Computed values

monoclinic zirconia in P21/c, Mg-Ti pair (Mg_Zr–Ti_Zr)
functional: DFT-r2SCAN
metastable transition level above valence band (0/-1): 0.76 eV
metastable transition level above valence band (-1/-2): 0.35 eV

sapphire (alumina), La-vacancy pair (La_Al–V_Al)
functional: DFT-HSE06
remark: La_Al–v_Al can rearrange into a lower defect
metastable transition level above valence band (-1/-2): 2.45 eV
metastable transition level below conduction band (-1/-2): 5.66 eV

zinc-blende indium phosphide in F-43m, H at an interstitial site (H_i)
functional: DFT-HSE06
metastable transition level above valence band (0/-1): 1.02 eV
metastable transition level below conduction band (0/-1): 0.33 eV

rutile tin dioxide in P42/mnm, vacancy-H pair (V_O–H_i)
functional: DFT-r2SCAN
remark: the atom fills the vacancy
metastable transition level above valence band (+2/+1): 0.59 eV

rutile titanium dioxide in P42/mnm, vacancy-vacancy pair (V_O–V_Ti)
functional: DFT-HSE06
remark: sensitive to the host's soft mode; the host may rearrange around v_O–v_Ti(0)
metastable transition level above valence band (0/-1): 1.29 eV
metastable transition level below conduction band (0/-1): 2.09 eV

InGaZnO4 (IGZO) in P2/m, N at the O position (N_O), ordered arrangement of the alloy atoms
functional: DFT-HSE06
metastable transition level above valence band (+3/+2): 1.02 eV
metastable transition level below conduction band (+3/+2): 1.96 eV
metastable transition level above valence band (+2/+1): 1.25 eV
metastable transition level below conduction band (+2/+1): 1.73 eV
metastable transition level above valence band (+1/0): 0.44 eV
metastable transition level below conduction band (+1/0): 2.54 eV

hexagonal lanthanum oxide in P-3m1, Si-vacancy pair (Si_La–V_La)
functional: DFT-HSE06
remark: the host may rearrange around Si_La–v_La(0); Si_La–v_La can rearrange into a lower defect
metastable transition level above valence band (0/-1): 1.70 eV
metastable transition level below conduction band (0/-1): 3.60 eV

wurtzite zinc oxide, S-S pair (S_O–S_O)
functional: DFT-HSE06
metastable transition level above valence band (+2/+1): 0.69 eV
metastable transition level below conduction band (+2/+1): 1.84 eV
metastable transition level above valence band (+1/0): 0.45 eV
metastable transition level below conduction band (+1/0): 2.08 eV

zinc-blende GeSi, As-H pair (As_Si–H_i), ordered arrangement of the alloy atoms
functional: DFT-HSE06
remark: As_Si–H_i can rearrange into a lower defect
metastable transition level above valence band (+2/+1): 0.40 eV
metastable transition level below conduction band (+2/+1): 0.70 eV

polar orthorhombic hafnium oxide in Pca21, Y-Y pair (Y_Hf–Y_Hf)
functional: DFT-r2SCAN
metastable transition level above valence band (0/-1): 0.04 eV
metastable transition level above valence band (-1/-2): 0.14 eV

ZrSiO4 (zirconium silicate) in I41/amd, P at the Si position (P_Si)
functional: DFT-HSE06
metastable transition level above valence band (+1/0): 5.96 eV
metastable transition level below conduction band (+1/0): 0.50 eV
metastable transition level above valence band (0/-1): 5.25 eV
metastable transition level below conduction band (0/-1): 1.20 eV

alpha-quartz SiO2 in P3221, interstitial Na
functional: DFT-r2SCAN
metastable transition level above valence band (+1/0): 6.42 eV

C-type yttrium oxide, Ca-N pair (Ca_Y–N_O)
functional: DFT-HSE06
metastable transition level above valence band (+4/+3): 0.21 eV
metastable transition level below conduction band (+4/+3): 5.45 eV
metastable transition level above valence band (+1/0): 2.39 eV
metastable transition level below conduction band (+1/0): 3.27 eV
metastable transition level above valence band (0/-1): 1.91 eV
metastable transition level below conduction band (0/-1): 3.75 eV

β-silicon nitride, Sn at the Si position (Sn_Si)
functional: DFT-r2SCAN
metastable transition level above valence band (0/-1): 4.46 eV
metastable transition level above valence band (-1/-2): 2.65 eV

beta-gallium oxide in C2/m, Ge-S pair (Ge_Ga–S_O)
functional: DFT-HSE06
remark: Ge_Ga–S_O(+5) may not be converged; the host may rearrange around Ge_Ga–S_O(+5)
metastable transition level above valence band (+5/+4): 1.69 eV
metastable transition level below conduction band (+5/+4): 2.50 eV

zinc-blende gallium phosphide in F-43m, Cd-O pair (Cd_Ga–O_P)
functional: DFT-HSE06
metastable transition level above valence band (0/-1): 1.89 eV
metastable transition level below conduction band (0/-1): 0.35 eV
metastable transition level above valence band (-1/-2): 1.88 eV
metastable transition level below conduction band (-1/-2): 0.36 eV

wurtzite gallium nitride in P63mc, F-F pair (F_N–F_N)
functional: DFT-HSE06
metastable transition level above valence band (+1/0): 2.35 eV
metastable transition level below conduction band (+1/0): 0.85 eV

4H-SiC in P63mc, As on Si's site next to interstitial O
functional: DFT-r2SCAN
metastable transition level above valence band (+1/0): 2.49 eV
metastable transition level above valence band (0/-1): 0.89 eV

bixbyite indium oxide, vacancy-F pair (V_In–F_i)
functional: DFT-HSE06
remark: v_In–F_i(0) can rearrange into a lower defect; the host may rearrange around v_In–F_i(0); v_In–F_i can rearrange into a lower defect
metastable transition level above valence band (0/-1): 2.05 eV
metastable transition level below conduction band (0/-1): 0.55 eV

HfZrO4 in Pc, Si on Hf's site next to W on Hf's site, an ordered alloy
functional: DFT-HSE06
remark: some electrons of Si_Hf–W_Hf(-3) may be the host's own
metastable transition level above valence band (-2/-3): 4.98 eV
metastable transition level below conduction band (-2/-3): 0.60 eV
metastable transition level above valence band (-3/-4): 5.35 eV
metastable transition level below conduction band (-3/-4): 0.24 eV

cubic diamond (carbon), Si-Sn pair (Si_C–Sn_C)
functional: DFT-r2SCAN
remark: Si_C–Sn_C(-2) may not be converged
metastable transition level above valence band (-1/-2): 3.80 eV

ZnTe (zinc telluride) in F-43m, N-P pair (N_Te–P_Te)
functional: DFT-r2SCAN
remark: a lower state of N_Te–P_Te(+1) may be missing
metastable transition level above valence band (+1/0): 0.03 eV

HfSiO4 in I41/amd, O vacancy
functional: DFT-HSE06
metastable transition level above valence band (-1/-2): 6.29 eV
metastable transition level below conduction band (-1/-2): 0.95 eV

w-aluminum nitride, C-Ti pair (C_N–Ti_Al)
functional: DFT-HSE06
remark: C_N–Ti_Al(+4) may not be converged
metastable transition level above valence band (+4/+3): 0.22 eV
metastable transition level below conduction band (+4/+3): 5.38 eV

zinc-blende aluminum arsenide, Be-vacancy pair (Be_Al–V_As)
functional: DFT-r2SCAN
metastable transition level above valence band (+2/+1): 0.50 eV
metastable transition level above valence band (+1/0): 0.31 eV

cubic gallium arsenide, C-vacancy pair (C_As–V_As)
functional: DFT-HSE06
metastable transition level above valence band (+2/+1): 0.49 eV
metastable transition level below conduction band (+2/+1): 0.86 eV
metastable transition level above valence band (+1/0): 0.08 eV
metastable transition level below conduction band (+1/0): 1.27 eV
metastable transition level above valence band (0/-1): 1.16 eV
metastable transition level below conduction band (0/-1): 0.19 eV